Computed values

Within PET-OMat-S (machine-learned potential), tetragonal LaPdGeN in P4/nmm is found to have a G_H of 42.70 GPa, a modulus of elasticity (Hill average) of 114.2 GPa, a C11 of 131.1 GPa, a C12 of 97.90 GPa, a C13 of 100.3 GPa and a C33 of 223.5 GPa. Within PET-OMat-S (machine-learned potential), trigonal silver cerium nitride (Ag₂CeN₂) in P3̄m1 is found to have a G_H of 45.94 GPa, a modulus of elasticity (Hill average) of 120.8 GPa, a C11 of 196.4 GPa, a C12 of 84.96 GPa, a C13 of 83.26 GPa and a C33 of 118.3 GPa.